Compound	Symmetry	Case	Theory	Result
cubic SrVO3	-	+4.5% shear, axes [110] and [001]	HSE06	magnetization M 0.2 μB/atom
Na2LiCl2(01-14)	P-3m1	-	r2SCAN+rVV10	surface energy per unit area 0.2 J/m²